Computed values

Compound; Space group; Functional; Remark; Result
monoclinic K3Fe(CN)6; P21/c; DFT (r2SCAN); -; avg. spin mag. moment per Fe (own + induced) 1 μ_B
RbOs2O6; Fd-3m; DFT (r2SCAN); The state that began with all its spins parallel has lost its moments, and lies 56 meV per spin above this order in r2SCAN, which is far less than parallel spins do in the model. So its spins don't follow the model, and none of these values can be relied on; avg. spin mag. moment per Os (own + induced) 1.33 μ_B
C₁₈H₂₆CuN₄O₄; No. 2; r2SCAN+rVV10; -; avg. spin mag. moment per Cu (own + induced) 1 μ_B